Ag8Al7SnTe16 (space group I-4) by HSEsol -> cell volume V (Z = 2) 1944 Å³
SrNiPdInSi (space group Pma2) by DFT-r2SCAN -> cell volume V 388.7 Å³, number of atoms in the cell 20
Cr4ZnGa (space group P4/nmm) by DFT-PBEsol (remark: not the ground state; doubtful) -> cell volume V (12 atoms) 145.9 Å³
AuAgPdSn (space group P3m1) by DFT-PBEsol -> cell volume V 81.09 Å³, number of atoms in the cell 4
Sn4I7Br (space group P3m1) by r²SCAN+rVV10 -> cell volume V (12 atoms) 476.9 Å³, volume per atom 39.74 Å³
Ga4Al3Sb7 (space group R3m) by DFT-r2SCAN -> cell volume V (hexagonal axes) 1223 Å³, number of formula units Z 3
Fe14AlSi (space group Cmmm) by DFT-PBEsol -> cell volume V 347.5 Å³, number of formula units Z 2
Sn2V2STe7 (space group P3m1) by r²SCAN+D3(BJ) -> cell volume V 327.5 Å³, number of formula units Z 1
Rb3GdO3 (space group P2_13) by DFT-r2SCAN -> cell volume V (Z = 4) 608.7 Å³, volume per atom 21.74 Å³
Heusler GdPd2Sb by DFT-r2SCAN -> cell volume V 315.8 Å³, number of formula units Z 4, volume per atom 19.74 Å³
HfWS8 (space group P422) by DFT-PBE -> cell volume V (10 atoms) 193.1 Å³
cobalt blue (CoAl2O4) by DFT-r2SCAN -> cell volume V (Z = 8) 529.7 Å³, volume per atom 9.459 Å³